{"formula": "non-crystalline Ga0.4O0.6", "case": "substitutional S impurity at the O site, average over sites, Fermi level at the valence band maximum, referenced to orthorhombic S8 and the O2 molecule", "xc": "r²SCAN", "remark": "the same calculation in HSE06 failed its lab check; a learned potential made the glass", "defect formation energy E_f in the +2 charge state [eV]": 1.01, "defect formation energy E_f in the +1 charge state [eV]": 2.56, "defect formation energy E_f in the 0 charge state [eV]": 3.06}
{"formula": "amorphous La2O3", "case": "Ba on La's site, mean over sites, Fermi level at the valence band's top, against bcc Ba and double hcp La", "xc": "r²SCAN", "remark": "the same calculation in HSE06 failed its lab check; a learned potential made the glass", "defect formation energy E_f in the 0 charge state [eV]": 4.01, "defect formation energy E_f in the -1 charge state [eV]": 4.29}
{"formula": "non-crystalline Y0.4O0.6", "case": "substitutional Al impurity at the Y site, site-averaged, EF at VBM, μ from fcc Al and hcp Y", "xc": "r²SCAN", "remark": "the same calculation in HSE06 failed its lab check; a learned potential made the glass", "defect formation energy E_f in the +1 charge state [eV]": 1.36, "defect formation energy E_f in the 0 charge state [eV]": 1.56, "defect formation energy E_f in the -1 charge state [eV]": 5.54}
{"formula": "non-crystalline Al0.4O0.6", "case": "substitutional Na impurity at the Al site, site-averaged, EF at the VBM, referenced to bcc Na and fcc Al", "xc": "r²SCAN", "remark": "the same calculation in HSE06 failed its lab check; a learned potential made the glass", "defect formation energy E_f in the 0 charge state [eV]": 7.46, "defect formation energy E_f in the -1 charge state [eV]": 7.94, "defect formation energy E_f in the -2 charge state [eV]": 8.72}
{"formula": "non-crystalline Zr0.1818Al0.1818O0.6364", "case": "substitutional Sn impurity at the Al site, site average, EF − EV = 0, elemental references: α-Sn, fcc Al", "xc": "r²SCAN", "remark": "the same calculation in HSE06 failed its lab check; a learned potential made the glass", "defect formation energy E_f in the +1 charge state [eV]": 2.67, "defect formation energy E_f in the 0 charge state [eV]": 5.69, "defect formation energy E_f in the -1 charge state [eV]": 8.05}
{"formula": "non-crystalline Si0.4N0.4O0.2", "case": "substitutional Cl impurity at the O site, arithmetic mean over sites, Fermi level at EV, with respect to molecular Cl2 and molecular O2", "xc": "HSE06", "remark": "this method failed its lab check in oxides; a learned potential made the glass", "defect formation energy E_f in the +1 charge state [eV]": 2.39, "defect formation energy E_f in the 0 charge state [eV]": 5.52, "defect formation energy E_f in the -1 charge state [eV]": 8.10}
{"formula": "non-crystalline In0.1429Ga0.1429Zn0.1429O0.5714", "case": "substitutional Sr impurity at the In site, averaged over sites, Fermi level at the valence band maximum, referenced to fcc Sr and tetragonal In", "xc": "r²SCAN", "remark": "the same calculation in HSE06 failed its lab check; a learned potential made the glass", "defect formation energy E_f in the 0 charge state [eV]": -0.87, "defect formation energy E_f in the -1 charge state [eV]": -0.56}
{"formula": "amorphous Ta2O5", "case": "C on Ta's site, mean over sites, Fermi level at the valence band's top, against graphite and bcc Ta", "xc": "r²SCAN", "remark": "the same calculation in HSE06 failed its lab check; a learned potential made the glass", "defect formation energy E_f in the 0 charge state [eV]": 8.34, "defect formation energy E_f in the -1 charge state [eV]": 8.81, "defect formation energy E_f in the -2 charge state [eV]": 12.73, "defect formation energy E_f in the -3 charge state [eV]": 16.22}
{"formula": "non-crystalline Al0.25Si0.125O0.625", "case": "substitutional As impurity at the Al site, averaged across sites, EF - E_VBM = 0 eV, reservoirs: black As and cubic close-packed Al", "xc": "r²SCAN", "remark": "the same calculation in HSE06 failed its lab check; a learned potential made the glass", "defect formation energy E_f in the +2 charge state [eV]": 3.89, "defect formation energy E_f in the +1 charge state [eV]": 5.25, "defect formation energy E_f in the 0 charge state [eV]": 6.07, "defect formation energy E_f in the -1 charge state [eV]": 9.79}
{"formula": "non-crystalline Al0.4286N0.1429O0.4286", "case": "substitutional H impurity at the O site, arithmetic mean over sites, Fermi level at EV, with respect to molecular H2 and molecular O2", "xc": "r²SCAN", "remark": "the same calculation in HSE06 failed its lab check in oxides; a learned potential made the glass", "defect formation energy E_f in the +1 charge state [eV]": 3.33, "defect formation energy E_f in the 0 charge state [eV]": 6.59, "defect formation energy E_f in the -1 charge state [eV]": 9.28}
{"formula": "non-crystalline Hf0.1818Si0.1818N0.1818O0.4545", "case": "substitutional Ta impurity at the Hf site, site-averaged, EF at the VBM, referenced to bcc Ta and hcp Hf", "xc": "r²SCAN", "remark": "the same calculation in HSE06 failed its lab check in oxides; a learned potential made the glass", "defect formation energy E_f in the +1 charge state [eV]": 0.26, "defect formation energy E_f in the 0 charge state [eV]": 3.02, "defect formation energy E_f in the -1 charge state [eV]": 6.09}
{"formula": "non-crystalline Si0.3636N0.1818O0.4545", "case": "substitutional Os impurity at the Si site, averaged over sites, EF = E_VBM, μ_Os from hcp Os and μ_Si from elemental Si", "xc": "r²SCAN", "remark": "the same calculation in HSE06 failed its lab check in oxides; a learned potential made the glass", "defect formation energy E_f in the +2 charge state [eV]": 7.69, "defect formation energy E_f in the +1 charge state [eV]": 6.92, "defect formation energy E_f in the 0 charge state [eV]": 7.95, "defect formation energy E_f in the -1 charge state [eV]": 10.31, "defect formation energy E_f in the -2 charge state [eV]": 13.80}
{"formula": "non-crystalline Al0.25Hf0.125O0.625", "case": "Cl interstitial, mean of the individual site values, EF at the valence band top, Δμ = 0 relative to the Cl2 molecule", "xc": "r²SCAN", "remark": "the same calculation in HSE06 failed its lab check; a learned potential made the glass", "defect formation energy E_f in the +1 charge state [eV]": 0.61, "defect formation energy E_f in the 0 charge state [eV]": 1.37, "defect formation energy E_f in the -1 charge state [eV]": 2.01}
{"formula": "HfZrO4", "case": "neutral O vacancy (on the site with bonds of Hf 2.12, Zr 2.15, Hf 2.24, Zr 2.26 Å), ordered ferroelectric, charge 0", "xc": "CCSD(T) embedded in RPA+", "remark": "this method missed its lab check", "formation energy referenced to half an isolated O2 molecule [eV]": 6.81}
{"formula": "non-crystalline Hf0.1667Si0.1667O0.6667", "case": "substitutional N impurity at the O site, arithmetic mean over sites, Fermi level at EV, with respect to molecular N2 and molecular O2", "xc": "HSE06", "remark": "this method failed its lab check; a learned potential made the glass", "defect formation energy E_f in the +1 charge state [eV]": 3.71, "defect formation energy E_f in the 0 charge state [eV]": 5.37, "defect formation energy E_f in the -1 charge state [eV]": 7.65}